Simulation summary

r2SCAN+rVV10 run on Sr6Si2ON (space group Fm-3m) finished: Fermi-level density of states = 0.55 per eV per atom
r2SCAN run on Pd5Al (space group Pnma) finished: bulk elastic modulus = 178 GPa
r2SCAN run on Sn3W(PO4)6 (space group R3), at 300 K finished: heat capacity at constant volume (C_v) = 1.93 MJ/(m³ K)
PBEsol run on GaAl4AsSb4 (space group R3m, no. 160) finished: formation energy per atom = -0.1 eV/atom
PBEsol run on Ti4ZrN4 (space group I4/m, no. 87), biaxial ε_∥ = -4.5%, (001) plane finished: strain-induced change in total energy = 79.58 meV atom⁻¹, mean biaxial stress (tension positive) = -27.99 GPa
r2SCAN run on BaAgAu2Ga2 (space group P-3m1, no. 164) finished: spectral width of the indefinite-permittivity range = 0.71 eV, mean imaginary part of the interband dielectric function from 800 to 2500 nm = 18
r2SCAN+rVV10 run on Pd2GeO6 (space group C2/m, no. 12), calculated at 300 K finished: median v_g of heat-carrying phonons along the direction of lowest κ = 1.5 km s⁻¹, median lifetime of heat-carrying phonons along the direction of lowest thermal conductivity = 44 ps
r2SCAN run on AgTaTeO6 (space group P-31c, no. 163) finished: electric field gradient V_zz at Ag = -0.061 ×10²¹ V/m², Ag-site field-gradient asymmetry parameter = 0.00, electric field gradient V_zz at Ta = 17.6 ×10²¹ V/m², Ta-site field-gradient asymmetry parameter = 0.00, absolute value of eQV_zz/h at the tantalum nucleus = 1348 MHz, highest nuclear quadrupole resonance frequency of tantalum = 289 MHz
r2SCAN with HSE06 band edges run on monoclinic wolframite ScNbO4, v_O, 4g (0.28, 0.39, 0.06) (remark: further charges may be stable) finished: number of unpaired electrons in the +2 charge state = 0.00, number of unpaired electrons in the +1 charge state = 1, number of unpaired electrons in the 0 charge state = 0.00
r2SCAN run on Pb2CuNpS5 (space group Cmc21, no. 36) finished: energy above hull (E_hull) = 49 meV atom⁻¹, cohesive energy (E_coh) = 4.13 eV/atom, calculated density = 6.84 g/cc, DFT+SOC formation energy = -0.893 eV/atom
r2SCAN run on Y2Ni5B4 (space group C2/m), (001) surface, no spin finished: work function φ = 2.8 eV
r2SCAN+U run on MgFe3Cr8O16 (space group P-4m2) finished: energy above hull (E_hull) = 0.0 meV atom⁻¹, calculated density = 4.87 g/cc